Simulation summary

F₂HfO₆P₂ [P-3m1]
functional: r2SCAN+rVV10
number of 2p electrons per fluorine atom in filled states: 5.5
DOS-weighted average of E − E_VBM over occupied F 2p states: -4.88 eV

SeSi₂ [Cmcm]
functional: r2SCAN+rVV10
number of 3p electrons per silicon atom in filled states: 2.7
number of 4p electrons per selenium atom in filled states: 4.4
mean energy of the filled selenium 4p states measured from the Fermi level: -3.56 eV

O₈PuSrTe₂ [C2/m]
functional: r2SCAN+rVV10
number of 6d electrons per plutonium atom in filled states: 1.6
DOS-weighted average of E − E_VBM over occupied Pu 6d states: -3.86 eV
number of 5f electrons per plutonium atom in filled states: 4.8
DOS-weighted average of E − E_VBM over occupied Pu 5f states: -1.67 eV
number of 5s electrons per tellurium atom in filled states: 1.3
DOS-weighted average of E − E_VBM over occupied Te 5s states: -7.90 eV

Br₅LiNpRb [C2/c]
functional: r2SCAN+U
number of 4p electrons per rubidium atom in filled states: 6.0
DOS-weighted average of E − E_VBM over occupied Rb 4p states: -10.31 eV
number of 6d electrons per neptunium atom in filled states: 1.7
number of 5f electrons per neptunium atom in filled states: 4.2
DOS-weighted average of E − E_VBM over occupied Np 5f states: -0.35 eV
number of 4p electrons per bromine atom in filled states: 5.5

Mg8Rh2Au [C2/m]
functional: r2SCAN
number of 4d electrons per rhodium atom in filled states: 9.0
mean energy of the filled rhodium 4d states measured from the Fermi level: -2.11 eV
number of 5d electrons per gold atom in filled states: 9.8
mean energy of the filled gold 5d states measured from the Fermi level: -5.06 eV

Fe₂₅Si₉ [P-3]
functional: r2SCAN
number of 3d electrons per iron atom in filled states: 6.8
mean energy of the filled iron 3d states measured from the Fermi level: -2.68 eV
number of 3p electrons per silicon atom in filled states: 3.2
mean energy of the filled silicon 3p states measured from the Fermi level: -4.63 eV

GaIr₃W₂ [P4/mmm]
functional: r2SCAN
number of 4p electrons per gallium atom in filled states: 2.3
mean energy of the filled gallium 4p states measured from the Fermi level: -5.38 eV

Ce₃N₆W₂ [I4/mmm]
functional: r2SCAN
number of 2p electrons per nitrogen atom in filled states: 4.0
mean energy of the filled nitrogen 2p states measured from the Fermi level: -4.51 eV

AlW₂ [P-3m1]
functional: r2SCAN
number of 5d electrons per tungsten atom in filled states: 5.1
mean energy of the filled tungsten 5d states measured from the Fermi level: -2.93 eV
number of 3p electrons per aluminum atom in filled states: 2.3
mean energy of the filled aluminum 3p states measured from the Fermi level: -4.25 eV

Ag₃In₄Sr₂Zn [P-4m2]
functional: r2SCAN
number of 4d electrons per silver atom in filled states: 9.8
mean energy of the filled silver 4d states measured from the Fermi level: -5.14 eV
number of 3d electrons per zinc atom in filled states: 10
mean energy of the filled zinc 3d states measured from the Fermi level: -7.42 eV
number of 5s electrons per indium atom in filled states: 1.5
mean energy of the filled indium 5s states measured from the Fermi level: -5.51 eV

BCl₄KO₁₂S₄ [Cc]
functional: r2SCAN
number of 3p electrons per chlorine atom in filled states: 5.1
DOS-weighted average of E − E_VBM over occupied Cl 3p states: -1.26 eV
number of 2p electrons per oxygen atom in filled states: 4.8
DOS-weighted average of E − E_VBM over occupied O 2p states: -2.79 eV

Cs₂I₈Sn₃ [C2/m]
functional: r2SCAN+rVV10
number of 5p electrons per cesium atom in filled states: 6.0
DOS-weighted average of E − E_VBM over occupied Cs 5p states: -7.96 eV
number of 5s electrons per tin atom in filled states: 2.0
DOS-weighted average of E − E_VBM over occupied Sn 5s states: -5.19 eV
number of 5p electrons per tin atom in filled states: 1.6
number of 5p electrons per iodine atom in filled states: 5.4

AuBa₂Ga₃Zn₄ [P-4m2]
functional: r2SCAN
number of 4s electrons per gallium atom in filled states: 1.6
mean energy of the filled gallium 4s states measured from the Fermi level: -5.98 eV
number of 4p electrons per gallium atom in filled states: 3.2
mean energy of the filled gallium 4p states measured from the Fermi level: -2.07 eV

C₁₉H₁₇NS₂ [P-1]
functional: r2SCAN+rVV10
number of 2p electrons per carbon atom in filled states: 2.8
DOS-weighted average of E − E_VBM over occupied C 2p states: -4.98 eV
number of 1s electrons per hydrogen atom in filled states: 0.7
DOS-weighted average of E − E_VBM over occupied H 1s states: -5.97 eV
number of 2p electrons per nitrogen atom in filled states: 3.6
DOS-weighted average of E − E_VBM over occupied N 2p states: -3.66 eV

Ag2MnV2Se6 [C2/m]
functional: r2SCAN
number of 4p electrons per selenium atom in filled states: 4.6
mean energy of the filled selenium 4p states measured from the Fermi level: -3.18 eV

O₇SeTeZn₂ [P2₁]
functional: r2SCAN
number of 3d electrons per zinc atom in filled states: 9.9
DOS-weighted average of E − E_VBM over occupied Zn 3d states: -3.87 eV
number of 5s electrons per tellurium atom in filled states: 1.4
DOS-weighted average of E − E_VBM over occupied Te 5s states: -7.65 eV
number of 5p electrons per tellurium atom in filled states: 1.9
DOS-weighted average of E − E_VBM over occupied Te 5p states: -3.74 eV